Computed values

| compound | symmetry | system | method | remark | result |
|---|---|---|---|---|---|
| Mg3CdZn3O7 | R3m | - | SevenNet-0 (machine-learned potential) | - | mean atomic volume 13.0 A^3/atom |
| Hf2TiAl3 | P6_3/mmc | - | r2SCAN | - | λ at the reflectance dip 540 nm; dip reflectivity R_dip 50 % |
| SrCa12Zn6 | Im-3 | - | r2SCAN | - | electronic DOS at the Fermi energy 0.76 per eV per atom |
| LaPd3Si | P4mm | - | r2SCAN | - | abs. cross section per particle volume (small sphere in water, 400–700 nm) 19 μm²/μm³; abs. cross section per particle volume (small sphere in water, 700–1350 nm) 5.8 μm²/μm³ |
| Ca3ZnIn3Ge2 | P-62m | - | r2SCAN | - | Re εr at 633 nm wavelength 0.32; imaginary part of the dielectric function at 633 nm 34 |
| HgZn2Se3 | Cc | valence-band holes | HSE06+SOC | - | maximum PF/τ at 300 K with a Seebeck coefficient of at least 100 μV/K in magnitude 6.5 ×10¹⁰ W/(m K² s); maximum PF/τ at 600 K with a Seebeck coefficient of at least 100 μV/K in magnitude 22 ×10¹⁰ W/(m K² s) |
| CaNi4In6 | I-42m | - | r2SCAN | - | elastic stiffness C11 168 GPa; elastic stiffness C12 39.4 GPa; elastic stiffness C13 60.2 GPa; elastic stiffness C33 159 GPa; elastic stiffness C44 50.6 GPa; elastic stiffness C66 31.3 GPa |
| CaAl2Se4 | Cccm | for T = 300 K | r2SCAN+rVV10 | - | heat-carrier mean free path (median) 15 nm; median speed of heat-carrying phonons 2.3 km/s; median τph (heat carriers) 6.5 ps |
| Pm-3m LaMg(111) on P63/mmc MoS2(0001) | - | - | r2SCAN+rVV10 | this method failed a lab check: work of separation | W_sep 1.32 J m-2 |
| MgCd2S3 | Imm2 | valence-band holes | HSE06+SOC | - | Seebeck coefficient at 900 K and a carrier concentration of 1e+18 cm⁻³ 759 μV/K; Seebeck coefficient at 900 K and a carrier concentration of 1e+19 cm⁻³ 560 μV/K; Seebeck coefficient at 900 K and a carrier concentration of 1e+20 cm⁻³ 364 μV/K; Seebeck coefficient at 900 K and a carrier concentration of 1e+21 cm⁻³ 182 μV/K |
| VFe2Ge | I4/mmm | - | PET-OMat-S (machine-learned potential) | without LO-TO splitting | top zone-centre optical mode 276 cm^-1 |
| MgLuAlO4 | Imma | - | OFR2 | doubtful: it includes the strain energy of another functional's geometry | formation energy per atom -3.06 eV per atom |
| Ba2Zn4Ga3Sn | P-4m2 | - | r2SCAN | - | λ at the reflectance dip 700 nm; dip reflectivity R_dip 52 % |
| La2Ni3Ge5 | Ibam | - | r2SCAN | - | electronic DOS at the Fermi energy 0.35 per eV per atom |
| Mo4Rh5Zn | P4/mmm | - | r2SCAN | - | formation energy per atom -0.24 eV per atom |
| Cs2KScBi2 | Ibam | - | r2SCAN+rVV10 | - | formation energy relative to the convex hull 0.0 meV atom⁻¹; cohesive energy (E_coh) 2.67 eV per atom; mass density 4.83 g/cc; formation energy with SOC -0.693 eV per atom |
| La3Mg3PdIn2 | P-62m | - | r2SCAN | - | intraband plasma frequency 2.51 eV; Fermi-surface rms average of vF 2.86 ×10⁵ m/s; product of resistivity and mean free path 25.5 ×10⁻¹⁶ Ω m²; ωp,min 2.45 eV; Drude plasma energy (maximum over directions) 2.61 eV; ρλ along the most favorable axis 24.4 ×10⁻¹⁶ Ω m² |
| Sc3AsSe6 | P6_3/mcm | - | r2SCAN+rVV10 | - | calculated band gap 1.05 eV |
| amorphous P2Ti2O9 on GaN | - | - | r2SCAN with hybrid band edges | a learned potential made the glass | valence-edge offset (hole barrier) 1.43 eV |
| Ga2Al4N3As3 | P3m1 | - | r2SCAN | - | mean atomic volume 16.2 A^3/atom |
| MnCo2 | C2/m | - | r2SCAN | - | magnetic polarization J 2.36 T; spin polarization of the density of states at the Fermi level -47 % |
| Ni0.233Fe0.767Al | Pm-3m | configurationally random alloy | r2SCAN | The cell didn't keep the structure that is given, since it was strained by 5%, so its values are those of a distorted form | formation energy per atom -0.31 eV per atom |
| Cu6TaVTe8 | P-4m2 | - | r2SCAN+rVV10 | - | bulk modulus B 38 GPa |
| Li6NpO6 | R-3m | - | r2SCAN+U | - | formation energy relative to the convex hull 0.0 meV atom⁻¹; mass density 4.24 g/cc |
| ordered AlSb0.5As0.5 | P-6m2 | (3,3) superlattice | HSE06 | - | mean atomic volume 20.5 A^3/atom |
| L12 Pt3Sn | - | - | mBEEF | - | N(E) within ~0.2 eV of EF 0.295 states/eV per atom; mean Fermi velocity ⟨vF⟩ 3.296 10⁵ m/s |
| Na2CeSbTe4 | P2/m | - | r2SCAN+rVV10 | - | E(VB) − E(VB−1) in the spin channel of the valence-band maximum 0.59 eV; absolute energy difference between the majority- and minority-spin VBMs 0.60 eV |
| TaS3 | P21/m | - | r2SCAN+rVV10 | - | formation energy per atom -0.92 eV per atom |
| K4SnO4 | P-1 | substitutional Al impurity at the Sn site, in the growth limit that most favours this defect | r2SCAN with HSE06 band edges | - | defect formation energy at the valence band maximum (q = -1) 2.76 eV |
| CsPaTe2Cl | P21/m | - | HSE06 | - | calculated smallest direct band-gap energy Eg,dir 2.33 eV |
| Sr2Ca2Mg3 | Cmmm | - | r2SCAN | - | calculated band gap 0.00 eV |
| orthorhombic HoNiO3 | - | - | r2SCAN+U | - | electronic DOS at the Fermi energy 0.13 per eV per atom |